DFT results

[r²SCAN] melt-quenched amorphous La2O3-HfO2-ZrO2 (molar ratio 47.1:44.1:8.8) (remark: a learned potential made the glass): ε(0) = 24.868